Calculated properties

Ba3Al3As5 in R-3c, No. 167, As_Al, Wyckoff site 36f, x = 0.03, y = 0.48, z = 0.05 by HSE06 hybrid DFT (remark: further charges may be stable) → transition level above valence band (+2/0) 0.24 eV, transition level below conduction band (+2/0) 1.71 eV, transition level above valence band (0/-2) 1.29 eV, transition level below conduction band (0/-2) 0.66 eV
hexagonal diamond silicon in P6_3/mmc, No. 194, Ga_Si, in the growth environment that most promotes this defect by r²SCAN with HSE06 band edges → formation energy with Fermi level at valence band top (charge 0) 0.77 eV, formation energy with Fermi level at valence band top (charge -1) 0.81 eV
La6TcBr10 in P-1, No. 2 by r²SCAN+rVV10 → mean Bader charge (La) 1.59 e, mean Bader charge (Tc) -2.17 e, mean Bader charge (Br) -0.74 e
Fe2IrSi in P4mm by r²SCAN + SOC → magnetic anisotropy constant 2.14 MJ/m³, magnetic anisotropy energy 0.32 meV per magnetic atom, magnetic anisotropy field 4.4 T, magnetic hardness parameter 1.35, bound on the energy product 294 kJ/m³, spin magnetisation 1.22 T
PtGaTaO6 in P4_2nm, No. 102 by r2SCAN meta-GGA → powder d 6.83 pm/V, largest d with pump and harmonic polarised alike 8.06 pm/V, Miller ratio 0.053 pm/V
non-crystalline Si2N2O, Cl_i, avg. over sites by HSE06 hybrid DFT (remark: this method missed its lab check in oxides; a learned potential made the glass) → vertical level above valence band (charge +1 to 0) 3.87 eV, vertical level below conduction band (charge +1 to 0) 0.81 eV, vertical level above valence band (charge 0 to -1) 2.51 eV, vertical level below conduction band (charge 0 to -1) 2.18 eV
Y2Rh3PdIn2 in P3m1, No. 156 by r2SCAN meta-GGA → electrons per atom (filled shells, In 5s) 1.2, band centre from the Fermi level (filled shells, In 5s) -6.08 eV, electrons per atom (filled shells, In 5p) 2.0, band centre from the Fermi level (filled shells, In 5p) -2.96 eV
ordered PbZr0.5Ti0.5O3 in I4mm, No. 107, Li_Pb by the study of a defect (r²SCAN, against HSE06's band edges) → defect's formation energy in mid-gap, under the growth that favours it 0.53 eV
amorphous Sb23Se51S26 by r²SCAN+rVV10 (remark: a learned potential made the glass; this method failed its lab check; its conductivities tend to be low) → Allen-Feldman thermal conductivity (600 K) 0.143 W/(m K)
Li2ZnSnSeTe3 in Cm, No. 8 by r2SCAN meta-GGA → lowest optical phonon at the zone centre (negative if imaginary) 51.88 cm⁻¹
LaAgCd10 in I4_1/amd, No. 141 by r2SCAN meta-GGA → volume 22 Å³ per atom
LaAuSi in P-6m2, No. 187 by r2SCAN meta-GGA → lattice constant a 4.340 Å, lattice constant c 4.303 Å
Ag3VS4 in Pmn2_1, No. 31 by r²SCAN + SOC (remark: The undoped crystal's own electrons and holes change the coefficient by 10 μV/K or more up to 10¹⁸ per cm³ at 600 K and up to 10¹⁹ at 900 K, and the second set's often at heavier doping and lower temperature too. Those values hang on the gap, and on giving electrons and holes the same relaxation time. r2SCAN usually makes a gap too narrow. HSE06 gives these bands a gap of 1.38 eV) → undoped conductivity over relaxation time (a, 600 K) 0.0041 ×10¹⁸ per Ω m s, undoped conductivity over relaxation time (a, 900 K) 0.088 ×10¹⁸ per Ω m s, undoped conductivity over relaxation time (b, 600 K) 0.0039 ×10¹⁸ per Ω m s, undoped conductivity over relaxation time (b, 900 K) 0.073 ×10¹⁸ per Ω m s, undoped conductivity over relaxation time (c, 600 K) 0.0043 ×10¹⁸ per Ω m s, undoped conductivity over relaxation time (c, 900 K) 0.10 ×10¹⁸ per Ω m s
ZrV2Pd9 in R-3m by r2SCAN meta-GGA → net magnetic moment 0.0 μB per atom
CoPtSn4 in R-3m, No. 166 by r2SCAN meta-GGA → wavelength (dip in reflectance) 480 nm, reflectance (dip in reflectance) 49 %
C7H15NaO7Te in P2_1, No. 4 by r²SCAN+rVV10 → field gradient Vzz (Na) -0.91 ×10²¹ V/m², field gradient's asymmetry (Na) 0.57, quadrupole coupling size (Na) 2.30 MHz, highest NQR line (Na) 1.21 MHz, field gradient Vzz (Te) -47.7 ×10²¹ V/m², field gradient's asymmetry (Te) 0.21